{"compound": "S4 Ta1 W1", "space_group": "#51", "method": "r2SCAN+rVV10", "unit cell volume [Å³]": 226.1, "number of formula units Z": 2}